DFT results

Q: What does r²SCAN give for TiAgAu intermetallic (space group No. 107)?
A: The unit cell volume (6 atoms) is 101.8 Å³.